When Sc2V2O7 (C2/m) (FM ordering) is calculated with LDA+U, the maximum atom-resolved spin moment is 1.090 μ_B.
We ran a photodiode's simulation (drift-diffusion from r2SCAN and HSE06, with an input set by hand) on MoO3 (P21) (wavelength: 355, thickness: 2000, diameter: 50, bias: 3, gap: HSE06, bands: semilocal, shift: 0.29) (remark: with an input set by hand) and found that its PD bandwidth is 1.01 GHz, its QE at 355 nm is 84 %, its product of 3 dB bandwidth and QE is 0.85 GHz and its photocurrent density at saturation is 1294.6 A/cm².
We ran HSE06 on SrYAuSe2S (Cmcm) and found that its theoretical direct gap Eg^dir is 2.08 eV, its theoretical E_gap with SO coupling is 2.03 eV and its theoretical lowest direct energy gap with spin–orbit effects is 2.03 eV.
We ran r2SCAN+U on Y2Cr2O7 (I4_1/a) and found that its density ρ is 5.32 g/cm³ and its signed distance to the hull of all other phases (positive above) is 38 meV/atom.
We ran r2SCAN+U on Ti3NbV2(PO4)6 (R3) and found that its me* (DOS) is 12 m₀, its conduction band effective density of states Nc at 300 K is 1.1e+21 cm^-3, its splitting between the lowest CB and the next like-spin CB is 0.20 eV, its mdh* is 16 m₀, its valence band effective density of states Nv at 300 K is 1.6e+21 cm^-3 and its spacing between the uppermost valence band and the next one of like spin is 0.03 eV.
When bismuthinite (Bi2S3) is calculated with r2SCAN+rVV10, the stiffness matrix element C44 is 33.7 GPa, the stiffness matrix element C55 is 23.8 GPa and the stiffness matrix element C66 is 7.2 GPa.
We ran r2SCAN+rVV10 on CdSe (P63mc) and found that its ratio of bulk modulus to shear modulus is 3.78, its longitudinal elastic wave velocity (vl) is 3.61 km s⁻¹, its transverse speed of sound is 1.60 km s⁻¹, its Debye velocity is 1.80 km s⁻¹, its TD is 176 K and its κ_min is 0.41 W/m·K. Experimentally, CdSe (hexagonal, class 6mm, P63mc) has a transverse speed of sound of 1540 m/s (piezoelectrically stiffened shear mode v4D). Experimentally, CdSe (wurtzite, P63mc) has a Debye temperature of 230 K (80 K).
We ran r2SCAN on Ca2InO3F (P4/nmm) and found that its main component Vzz of the EFG tensor at In is 10.4 ×10²¹ V/m², its electric field gradient asymmetry η at the indium nucleus is 0.00, its magnitude of the In quadrupole coupling constant is 194 MHz, its In NQR frequency ν_NQR (highest line) is 32.4 MHz, its main component Vzz of the EFG tensor at F is 1.09 ×10²¹ V/m² and its electric field gradient asymmetry η at the fluorine nucleus is 0.00.